Simulation summary

| crystal | symmetry | functional | result |
|---|---|---|---|
| Ge4MoNi2Zr | P4mm | GGA-PBEsol | unit cell volume 118.5 Å³; number of atoms in the cell 8 |
| Ni2Sn3 | P-3m1 | HSE | unit cell volume 93.54 Å³; number of atoms in the cell 5 |
| B4O7Pb | Pmn2_1 | GGA-PBEsol | cell volume (Z = 2) 205.0 Å³; volume per atom 8.540 Å³ |
| GaNa4O4V | R-3m | r²SCAN+U | cell volume V (hexagonal axes, 60 atoms) 825.0 Å³ |